{"formula": "ordered V3Sn0.5Ge0.5", "sg": "Pm-3, No. 200", "xc": "r2SCAN with spin–orbit coupling", "spin magnetisation [T]": 0.09}
{"formula": "Ni(O2)Cl", "sg": "P-1, No. 2", "xc": "r²SCAN", "mean atomic spin moment of nickel including its induced spin density [μ_B]": 1}
{"formula": "CuCdRhF6", "sg": "P42nm, No. 102", "xc": "r2SCAN shifted to the HSE06 gap", "long-wavelength refractive index": 2.37, "electronic dielectric constant": 5.61, "optical constant n at 589 nm": 2.06, "long-wavelength Δn": 0.084, "birefringence (λ = 589 nm)": 0.459, "direct absorption onset at α = 1 μm⁻¹ [eV]": 1.58}
{"formula": "Ba3Rh7B2", "sg": "R-3m, No. 166", "xc": "r²SCAN", "minimum Rh–B interatomic distance [Å]": 2.18, "distance between nearest rhodium atoms [Å]": 2.71, "minimum Ba–Rh interatomic distance [Å]": 3.17}
{"formula": "CaY4Se5", "sg": "R-3m, No. 166", "xc": "r²SCAN", "DOS at EF [per eV per atom]": 0.37}
{"formula": "Mg2InPN4", "sg": "Pmn21, No. 31", "case": "Sn atom occupying an In lattice site", "xc": "DD-RSH-CAM", "remark": "further charges may be stable", "(+1/0) thermodynamic transition level above the valence band edge [eV]": 3.50, "donor ionization energy (+1/0) [eV]": 0.41, "acceptor ionization energy (0/-1) [eV]": 3.74, "(0/-1) thermodynamic transition level below the conduction band edge [eV]": 0.17}
{"formula": "Ti6AgBi2", "sg": "P-62m, No. 189", "xc": "r²SCAN", "fractional change in magnetic moment per fractional change in volume": 8.28, "inverse volume compressibility [GPa]": 102}
{"formula": "Ti2TaGaC2", "sg": "P63/mmc, No. 194", "xc": "r²SCAN", "shear modulus μ [GPa]": 130, "Young's modulus of elasticity [GPa]": 316, "Poisson's ratio (μ)": 0.22, "density ρ [g cm⁻³]": 8.03, "inverse volume compressibility [GPa]": 184, "Ranganathan–Ostoja-Starzewski anisotropy index": 0.06}